Computed values

With r²SCAN, we obtain for red ZnP$_{2}$ a band edge's slope at 300 K (valence edge at a fixed lattice) of 0.18 meV/K, a band edge's zero point shift (valence edge at a fixed lattice) of 33 meV and a band edge's shift at 300 K (valence edge at a fixed lattice) of 67 meV.
With r²SCAN, we obtain for PtTe$_{4}$ (space group P4/m) a ratio of the second-greatest to the greatest of the three principal plasma energies of 0.56, a share of sunlight that a flat surface absorbs of 24 %, a transmittance of daylight through a film 10 nm thick of 21 %, a plasmonic quality −ε1/ε2 at 633 nm of 0.76, a reflectance at 633 nm of 76 % and a contrast of the reflectance between polarisations at 633 nm of 23 points.
Calculations on In14SnBi (space group P4/mmm) with r²SCAN yield a states at the Fermi level of 0.44 per eV per atom.
With r2SCAN+rVV10, we obtain for C$_{6}$H$_{9}$CdCl$_{2}$N$_{3}$S (space group P$\bar{1}$) a hole mass (at 6° from [1−10]) of 6.0 m_e.
Calculations on Hf$_{6}$FeCo$_{5}$ (space group Immm) with r²SCAN yield a states at the Fermi level of 0.39 per eV per atom.
Calculations on La2Co2SiC (space group Immm) with r²SCAN yield a Neel temperature of 69 K, a mean field temperature of 152 K and a magnon bandwidth of 197 meV.
Calculations on Ni3Pd2Pt3 (space group C2/m) with r²SCAN yield a plasma frequency of 4.79 eV, a rms Fermi velocity of 4.04 ×10⁵ m/s, a resistivity times mean free path of 10.7 ×10⁻¹⁶ Ω m², a lowest plasma frequency of 4.51 eV, a highest plasma frequency of 5.12 eV and a resistivity times mean free path along best axis of 10.0 ×10⁻¹⁶ Ω m².
With r2SCAN with spin–orbit coupling, we obtain for antifluorite Li$_{2}$S a valence split off energy of 0.082 eV, a valence spin splitting of 0.00 meV, a valence spin splitting coefficient α of 0.00 eV Å, a conduction spin splitting of 0.00 meV and a conduction spin splitting coefficient α of 0.00 eV Å.
Calculations on ordered Cd$_{0.5}$Zn$_{0.5}$Te (space group P$\bar{4}$m2) with r2SCAN+rVV10 yield a nearest neighbours (Zn–Te) of 2.65 Å and a nearest neighbours (Cd–Te) of 2.80 Å.
With r²SCAN, we obtain for KLa$_{2}$NbO$_{6}$ (space group C2/m) a rms displacement at 298 K (Nb, a) of 0.066 Å, a rms displacement at 298 K (Nb, b) of 0.066 Å, a rms displacement at 298 K (Nb, c) of 0.064 Å, a rms displacement at 298 K (O, a) of 0.088 Å, a rms displacement at 298 K (O, b) of 0.090 Å and a rms displacement at 298 K (O, c) of 0.095 Å.
With r²SCAN, we obtain for NiPt$_{3}$Cu$_{4}$ (space group Immm) an electrons per atom (filled shells, Ni 3d) of 8.7, a band centre from the Fermi level (filled shells, Ni 3d) of -2.10 eV, an electrons per atom (filled shells, Pt 5d) of 9.2, a band centre from the Fermi level (filled shells, Pt 5d) of -3.33 eV, an electrons per atom (filled shells, Cu 3d) of 9.8 and a band centre from the Fermi level (filled shells, Cu 3d) of -2.63 eV.
Calculations on holes in the valence band of K$_{2}$Se$_{3}$ (space group Cmc2$_{1}$) with HSE06 with spin–orbit coupling yield a Seebeck coefficient at 600 K (doping 1e+18 per cm³) of 722 μV/K, a Seebeck coefficient at 600 K (doping 1e+19 per cm³) of 523 μV/K, a Seebeck coefficient at 600 K (doping 1e+20 per cm³) of 326 μV/K and a Seebeck coefficient at 600 K (doping 1e+21 per cm³) of 136 μV/K.
Calculations on the (112) surface plane of La$_{3}$CrN$_{5}$ (space group I4/mcm) (terminated by a half-occupied layer of La over N, from the bulk band edges) with HSE06 yield a surface electron affinity of 1.00 eV.
Calculations on ZrS$_{2}$ (space group Fd$\bar{3}$m) (T/K = 300) with r²SCAN yield a frequency below which heat is carried (50%) of 41 cm-1 and a frequency below which heat is carried (90%) of 83 cm-1.
With r²SCAN, we obtain for SrLaCuS$_{3}$ (space group Pnma) a rms displacement along one axis at 0 K (Sr) of 0.043 Å, a rms displacement along one axis at 0 K (La) of 0.036 Å, a rms displacement along one axis at 0 K (Cu) of 0.051 Å and a rms displacement along one axis at 0 K (S) of 0.051 Å.
With r²SCAN, we obtain for YPdGa (space group P$\bar{6}$2m) a plasma frequency of 4.13 eV, a rms Fermi velocity of 4.12 ×10⁵ m/s, a resistivity times mean free path of 13.7 ×10⁻¹⁶ Ω m², a lowest plasma frequency of 3.51 eV, a highest plasma frequency of 5.14 eV and a resistivity times mean free path along best axis of 9.08 ×10⁻¹⁶ Ω m².
With r2SCAN+U+rVV10, we obtain for FeBr$_{2}$·4H$_{2}$O (space group P2$_{1}$/c) an electron mass (along b) of 16 m_e and an electron mass (along a) of 33 m_e.
Calculations on Ni$_{2}$RhSe$_{2}$ (space group P$\bar{1}$) with r²SCAN yield a reflectance (450 nm) of 57 %, a reflectance (550 nm) of 61 %, a reflectance (633 nm) of 62 % and a reflectance (650 nm) of 62 %.
With HSE06, we obtain for sillenite Bi$_{25}$FeO$_{40}$ (space group P23) a computed band gap of 2.23 eV.
With PBEsol, we obtain for Sc$_{5}$Co$_{4}$Si (space group P4/mmm) a magnetic moment of 0.14 μB/atom.
With r²SCAN, we obtain for largely disordered NbRh/Al$_{2}$O$_{3}$, interfacial oxygen 4.5 nm⁻² (remark: a learned potential made the glass; this method failed its lab check) an effective work function of 4.370 eV.
Calculations on Y$_{3}$Ga$_{11}$ (space group Immm) with r²SCAN yield an interband ε2 (3 eV) of 20 and an interband ε2 (5 eV) of 6.7.
Calculations on Ca$_{2}$InO$_{3}$F (space group P4/nmm) with HSE06 yield a computed band gap of 3.62 eV.
With r²SCAN, we obtain for Ca$_{3}$La$_{2}$Ge$_{4}$ (space group P2$_{1}$/c) an electrons per atom (filled shells, La 5d) of 2.1, a band centre from the valence band top (filled shells, La 5d) of -1.89 eV, an electrons per atom (filled shells, La 4f) of 0.2, a band centre from the valence band top (filled shells, La 4f) of -1.09 eV, an electrons per atom (filled shells, Ge 4s) of 1.5 and a band centre from the valence band top (filled shells, Ge 4s) of -7.86 eV.
With r2SCAN with HSE06 band edges, we obtain for a Be-on-B substitution in Ba$_{8}$Al$_{10}$O$_{5}$(BO$_{3}$)$_{12}$ (space group P$\bar{1}$) (crystallographic site 2i, (x, y, z) = (0.32, 0.15, 0.09)) (remark: further charges may be stable) a transition level above valence band (0/-1) of 1.88 eV and a transition level below conduction band (0/-1) of 4.37 eV.
Calculations on RbFe(SeO3)(SeO4) (space group R-3m) with r2SCAN+U yield a hole mass (in the ab plane) of 4.1 m_e and a hole mass (along c) of 42 m_e.
Calculations on CaRu(BO$_{3}$)$_{2}$ (space group R$\bar{3}$) with HSE06 yield a computed least direct gap of 2.18 eV.
With r2SCAN+rVV10 and r2SCAN, we obtain for MgCdGe$_{2}$As$_{4}$ (space group I$\bar{4}$) a strongest infrared line of 299 cm-1, a strongest infrared line's intensity of 706 km/mol, a total infrared intensity of 1555 km/mol and a highest polar longitudinal frequency of 314 cm-1.
With r²SCAN, we obtain for Cd$_{2}$LuSbO$_{6}$ (space group C2/m) (in the Ca$_{2}$LuSbO$_{6}$ lattice) a median energy of the optical transitions of 8.597 eV.
Calculations on Y$_{4}$Sn$_{3}$ (space group I$\bar{4}$3d) with r²SCAN yield an interband ε2 (0.5 eV) of 18, an interband ε2 (0.75 eV) of 24, an interband ε2 (1 eV) of 37, an interband ε2 (1.25 eV) of 31, an interband ε2 (1.5 eV) of 19 and an interband ε2 (2 eV) of 17.
Calculations on MgZn2-type Cu$_{2}$Cd with r²SCAN yield a mean on site force constant (Cu) of 100 N/m and a mean on site force constant (Cd) of 69 N/m.
Calculations on Ti(IO3)4 (space group P-1) with r²SCAN yield an energy above hull of 0.0 meV/atom, a cohesive energy of 3.36 eV/atom, a density of 4.77 g/cm³ and a formation energy with spin-orbit coupling of -0.768 eV/atom. In experiments on Ti(IO3)4 (phase not stated), the density is 4.08 g/cm³ (305 K, pycnometry).